GaIn5P6 [P3m1, #156]
functional: DFT-r2SCAN
conventional cell volume (Z = 1): 297.8 Å³

delafossite AgScO2
functional: DFT-r2SCAN
cell volume V (hexagonal axes, 12 atoms): 166.4 Å³

VAu5BeSb3 [Pmma]
functional: r²SCAN+rVV10
unit-cell volume (20 atoms): 407.2 Å³

Sb6Se4S2Te3 [P-1, #2]
functional: HSE06+D3
cell volume V (Z = 1): 431.0 Å³
volume per atom: 28.73 Å³